crystal & symmetry & method & remark & result \\
\hline
SnZr$_{3}$ & I4/mmm & DFT (LDA) & - & unit cell volume 169.8 Å³; number of atoms in the cell 8 \\
Co$_{5}$FeHf$_{4}$Mn$_{2}$ & C2/m & DFT (r2SCAN) & doubtful & unit cell volume (Z = 2) 341.5 Å³ \\
CGe$_{4}$Si$_{5}$ & I$\bar{4}$m2 & HSE03 & - & unit cell volume 375.7 Å³; number of formula units Z 2; volume per atom 18.79 Å³ \\
ordered Sb$_{2}$Se$_{0.5}$S$_{0.5}$ & P$\bar{3}$m1 & r²SCAN+rVV10 & - & unit cell volume 329.9 Å³; number of atoms in the cell 12 \\
Au$_{2}$BaGaGe & P4/nmm & PET-OMat-S (machine-learned potential) & - & unit cell volume 235.5 Å³; number of formula units Z 2 \\
HfO2 & P42/nmc & MACE-MPA-0 (machine-learned potential) & - & cell volume (6 atoms) 67.51 Å³ \\
CoNi$_{7}$Si$_{8}$ & P$\bar{1}$ & DFT (r2SCAN) & - & unit-cell volume (32 atoms) 379.2 Å³; volume per atom 11.85 Å³ \\
MoS$_{8}$TaW$_{2}$ & Pmm2 & rev-vdW-DF2 & - & cell volume V (Z = 1) 218.3 Å³; volume per atom 18.19 Å³ \\
CdMgSSe & P1 & DFT (LDA) & - & cell volume 191.2 Å³; number of atoms in the cell 8 \\
BeCd$_{3}$SeTe$_{3}$ & Amm2 & MACE-MPA-0 (machine-learned potential) & - & conventional cell volume 497.2 Å³; number of formula units Z 2; volume per atom 31.07 Å³ \\
ordered Mg$_{1.5}$Zn$_{0.5}$Si & Pn$\bar{3}$m & HISS & - & unit cell volume 241.3 Å³; number of atoms in the cell 12; volume per atom 20.11 Å³ \\
HfNiSi$_{2}$ & P2$_{1}$/m & hybrid DFT (HSE06) & - & unit cell volume (Z = 2) 113.8 Å³; volume per atom 14.23 Å³ \\
HfIrNi & P2$_{1}$/m & PET-OMat-S (machine-learned potential) & - & unit cell volume 94.84 Å³; number of atoms in the cell 6 \\
ordered In$_{0.5}$Ga$_{0.5}$As & P3m1 & DFT-PBE & - & unit cell volume (12 atoms) 323.3 Å³ \\
Ge$_{6}$S$_{3}$Se$_{2}$Te & P2/m & DFT-PBEsol & - & unit cell volume (12 atoms) 252.7 Å³; volume per atom 21.06 Å³ \\
SmPd3Se4 & Pm-3n & DFT (r2SCAN) & - & cell volume (Z = 2) 346.1 Å³ \\
Bi$_{2}$SSe$_{2}$ & Pnma & r²SCAN+rVV10 & - & unit cell volume 550.6 Å³; number of atoms in the cell 20 \\
Ca$_{3}$Ga$_{3}$Ge$_{2}$Ni & P$\bar{6}$2m & DFT-PBE & - & unit cell volume (Z = 1) 182.0 Å³; volume per atom 20.22 Å³ \\
As$_{2}$KSnZn$_{4}$ & R$\bar{3}$m & DFT-PBEsol & - & unit cell volume (hexagonal axes) 535.0 Å³; number of formula units Z 3 \\
La$_{2}$O$_{6}$ScY & P$\bar{3}$m1 & DFT-PBE & - & cell volume V 165.3 Å³; number of atoms in the cell 10; volume per atom 16.53 Å³ \\
AsMnNi & P$\bar{6}$2m & r²SCAN+rVV10 & - & volume of the conventional unit cell 121.3 Å³; number of atoms in the cell 9; volume per atom 13.48 Å³ \\
NNbTa & P4/nmm & SevenNet-0 (machine-learned potential) & - & cell volume (6 atoms) 80.39 Å³ \\
YMnInS$_3$ & Pnma, no. 62 & r²SCAN+rVV10 & - & unit cell volume (24 atoms) 590.6 Å³ \\
BCa$_{2}$Pd$_{6}$ & Fm$\bar{3}$m & DFT-PBEsol & - & cell volume (Z = 4) 559.1 Å³ \\